First-principles data

Q: What does r2SCAN meta-GGA give for Ba2BiO6Ta (space group P4/mmm)?
A: The volume of the unit cell (10 atoms) is 158.4 Å³ and the volume per atom is 15.84 Å³.

Q: What does MACE-MPA-0 (machine-learned potential) give for CHf2N2Ti (space group Imm2)?
A: The unit cell volume is 135.1 Å³, the number of formula units Z is 2 and the volume per atom is 11.26 Å³.

Task: estimate the r2SCAN meta-GGA result for Ba5Ir2O9 (space group P321).
Answer: cell volume 796.3 Å³ and number of formula units Z 3

Task: estimate the HSE06 hybrid DFT result for scandium sesquitelluride (Sc2Te3) (space group Fddd).
Answer: volume of the unit cell 2409 Å³, number of atoms in the cell 80 and volume per atom 30.12 Å³

Task: estimate the r2SCAN meta-GGA result for Li4Mg3Sm (space group Cmcm).
Answer: volume of the conventional unit cell (32 atoms) 734.1 Å³

Q: What does SevenNet-0+D3(BJ) (machine-learned potential) give for wurtzite-derived N3PZn2?
A: The unit cell volume is 252.3 Å³, the number of formula units Z is 4 and the volume per atom is 10.51 Å³.

Task: estimate the r2SCAN+rVV10 result for AgGaMg2Te4 (space group I-42m).
Answer: volume of the unit cell 509.0 Å³ and number of formula units Z 2

Q: What does DFT (PBE) give for PbCaZr2O6 (space group I-42m)?
A: The cell volume V (Z = 2) is 276.1 Å³.

Q: What does r2SCAN meta-GGA give for Co5Ni4 (space group I4/mmm)?
A: The cell volume V (Z = 2) is 190.9 Å³ and the volume per atom is 10.60 Å³.

Task: estimate the r2SCAN meta-GGA result for AlInO4Zn (space group P2/m).
Answer: unit cell volume 156.5 Å³ and number of formula units Z 2

Q: What does r2SCAN meta-GGA give for K4NiSn4 (space group P4_2/n)?
A: The cell volume is 646.4 Å³ and the number of atoms in the cell is 18.

Task: estimate the PET-OMATPES (a learned potential that was trained on r2SCAN), at its own relaxed structure and not DFT's result for KOH (space group P21/c).
Answer: conventional cell volume 161.9 Å³ and number of atoms in the cell 12

Q: What does PET-OMat-S (machine-learned potential) give for Mo2Ta3W (space group P4/mmm)?
A: The cell volume V (Z = 1) is 101.5 Å³ and the volume per atom is 16.92 Å³.

Task: estimate the DFT (PBEsol) result for Hf3V5N8 (space group Pmm2).
Answer: cell volume (16 atoms) 152.1 Å³ and volume per atom 9.504 Å³

Task: estimate the HSE06 hybrid DFT result for AgCuSc2Se4 (space group Cm).
Answer: unit cell volume 361.3 Å³ and number of formula units Z 2

Task: estimate the r2SCAN meta-GGA result for Li2TiSiO5 (space group C2/c).
Answer: volume of the unit cell 369.7 Å³, number of atoms in the cell 36 and volume per atom 10.27 Å³

Q: What does DFT (PBEsol) give for BaSrIn2 (space group P4/mmm)?
A: The unit-cell volume is 136.8 Å³ and the number of formula units Z is 1.

Task: estimate the PET-OMAD-S (machine-learned potential) result for WN (space group Pm-3m).
Answer: unit cell volume (Z = 3) 68.48 Å³ and volume per atom 11.41 Å³

Q: What does PET-OMAD-S (machine-learned potential) give for Cd4HgS5 (space group P3m1)?
A: The conventional cell volume (20 atoms) is 497.2 Å³.

Q: What does r2SCAN meta-GGA give for CrMoP2 (space group P6_3/mmc)?
A: The cell volume (Z = 2) is 114.8 Å³.

Q: What does r2SCAN meta-GGA give for Ni4Re (space group I4/m)?
A: The cell volume V (Z = 2) is 111.6 Å³.

Q: What does PET-OMAD-S (machine-learned potential) give for indium orthovanadate (InVO4) (space group I-4m2)?
A: The unit cell volume is 152.2 Å³, the number of atoms in the cell is 12 and the volume per atom is 12.68 Å³.

Q: What does r2SCAN+rVV10 give for CdPbS2 (space group I4/mcm)?
A: The volume of the conventional unit cell (Z = 4) is 357.0 Å³.

Q: What does r2SCAN meta-GGA give for GePdPtSi (space group Pm)?
A: The unit cell volume is 125.2 Å³ and the number of formula units Z is 2.

Task: estimate the N12 result for YZr2Ni9 (space group R-3m).
Answer: cell volume (hexagonal axes, 36 atoms) 476.7 Å³ and volume per atom 13.24 Å³

Q: What does HSE06 hybrid DFT give for HMo2 (space group I4_1/amd)?
A: The conventional cell volume is 265.7 Å³ and the number of atoms in the cell is 24.

Task: estimate the r2SCAN meta-GGA result for Sc2H3As3O9 (space group Pnma).
Answer: unit cell volume (Z = 4) 870.4 Å³

Task: estimate the PET-OMat-S (machine-learned potential) result for HfN2Zr (space group P-6m2).
Answer: volume of the unit cell 47.74 Å³ and number of formula units Z 1

Q: What does PET-MAD-S 1.6 (machine-learned potential) give for Cd2Cu2SSe3 (space group Cmmm)?
A: The volume of the unit cell (16 atoms) is 312.4 Å³ and the volume per atom is 19.52 Å³.

Q: What does r2SCAN+SOC give for BaP2RhRu (space group I-4m2)?
A: The volume of the conventional unit cell (10 atoms) is 199.4 Å³.

Task: estimate the r2SCAN meta-GGA result for Sc3NiSi3 (space group C2/m).
Answer: cell volume 466.8 Å³ and number of atoms in the cell 28

Q: What does CHGNet 0.3.0 (machine-learned potential) give for neptunium(III) bromide (NpBr3) (space group P6_3/m) (remark: doubtful: it relaxed to a cell whose proportions differ from the given one's by over 8%)?
A: The unit-cell volume is 260.4 Å³, the number of formula units Z is 2 and the volume per atom is 32.54 Å³.